crystal; space group; theory; result
Hf5GaSn3; P63/mcm; r2SCAN meta-GGA; "average self-force constant of Hf 153 N/m; average self-force constant of Ga 164 N/m; average self-force constant of Sn 148 N/m"
Ag6SbF12; R-3; r2SCAN meta-GGA; "average self-force constant of Ag 81 N/m; average self-force constant of Sb 749 N/m; average self-force constant of F 99 N/m"
KLaPdO3; C2/m; r2SCAN meta-GGA; "average self-force constant of K 44 N/m; average self-force constant of La 186 N/m; average self-force constant of Pd 311 N/m; average self-force constant of O 143 N/m"
LiCrSnS₄; #74; r2SCAN meta-GGA; "average self-force constant of Li 49 N/m; average self-force constant of Cr 188 N/m; average self-force constant of Sn 179 N/m; average self-force constant of S 133 N/m"
Cs3Co2F9; C2/c; r2SCAN+U; "average self-force constant of Cs 36 N/m; average self-force constant of Co 341 N/m; average self-force constant of F 100 N/m"
SrLaCuGaO5; Cm; r2SCAN meta-GGA; "average self-force constant of Sr 125 N/m; average self-force constant of La 160 N/m; average self-force constant of Cu 249 N/m; average self-force constant of Ga 360 N/m; average self-force constant of O 168 N/m"
CsNaPH; P3m1; r2SCAN+rVV10; "average self-force constant of Cs 27 N/m; average self-force constant of Na 32 N/m; average self-force constant of P 135 N/m; average self-force constant of H 103 N/m"
SbOF₃; #2; r2SCAN+rVV10; "average self-force constant of Sb 708 N/m; average self-force constant of O 287 N/m; average self-force constant of F 167 N/m"